compound & space group & theory & remark & total spin moment [μB/formula unit] \\
\hline
CaBa3GeN4 & C2 & r2SCAN & - & 0.00 \\
Pd5CuTi2 & I4/mmm & r2SCAN & other calculations of this phase find no net moment & 1.19 \\
Th2In & I4/mcm & r2SCAN & - & 0.00 \\
TiOSe & P2_13 & r2SCAN & - & 0.00 \\
Ti5Ge3 & P63/mcm & BEEF-vdW & - & 0.00 \\
CdMnSiO5 & C2/c & r2SCAN & other calculations of this phase find no net moment & 2.99 \\
NaLi4ReO6 & C2 & r2SCAN & - & 0.00 \\
Ni3PtCo & R3m & HSEsol & another spin order may be lower & 4.73 \\
ReH2Cl6 & C2/c & r²SCAN+rVV10 & - & 0.00 \\
VCo4N5 & I-4 & r2SCAN & - & 0.00 \\
AlMnLiF6 & P-31c & r²SCAN+rVV10 & - & 0.00 \\
TaU2C3 & P-3m1 & r2SCAN & - & 0.00 \\
PdRb6H2 & C2/m & r²SCAN+rVV10 & - & 0.00 \\
LuLa4 & R-3m & r2SCAN & - & 0.1 \\
Sc2Ba3O5I2 & I4/mmm & r2SCAN & - & 0.00 \\
Ti3SiO6 & P4/nmm & r²SCAN+U & - & 0.00 \\
Ta3C2S2 & R-3m & vdW-DF3-opt2 & - & 0.00 \\
CoSCl & R3m & r²SCAN+rVV10 & - & 0.00 \\
CeIrH6 & R-3m & r2SCAN & - & 1.00 \\
SrGeP2 & Pna2_1 & r²SCAN+rVV10 & - & 0.00 \\
Al2Ti5W & P-4m2 & PBEsol & - & 0.00 \\
Zn2Cr4CS & P-3m1 & PBEsol+SOC & not the ground state & 2.31 \\
ZrVO4 & I41/a & r²SCAN+U & - & 1.00 \\
Na2CoSiO4 & I-4 & r²SCAN+U & - & 0.00 \\
ZrFeP & P-62m & r2SCAN & - & 0.00 \\
TiScY2O6 & R-3 & LDA & another spin order may be lower & 1.0 \\
La2ZnTiO6 & R-3 & HSE06 & - & 0.00 \\
Ga8MnSc2 & P4/mmm & r2SCAN & - & 0.00 \\
Heusler Pd2MnSb & Fm-3m & r2SCAN & - & 4.50 \\
CrMoW2N4 & P-6 & PBEsol & - & 0.08 \\
L12 Al3Dy & - & r2SCAN & 4f moments left out & 0.00 \\
CdEuCs2Sb2 & Pmc2_1 & r²SCAN+rVV10 & the magnetic order is undecided & 6.99 \\